When electrons in zinc-blende gallium monophosphide (F-43m) is calculated with PBEsol on HSE06 bands (remark: The power factor isn't converged with the carriers' mesh of wavevectors), the multivalley density of states effective mass (300 K) is 1.4 m0, the effective density of states (300 K) is 4.0 ×10¹⁹ per cm³, the modelled thermopower at 300 K for a carrier density of 1 × 10¹⁸ cm⁻³ is -470 uV/K, the highest model-predicted power factor (PF) at 300 K is 48 μW/(cm K²), the high-frequency relative permittivity is 9.40 and the ε_s is 11.5.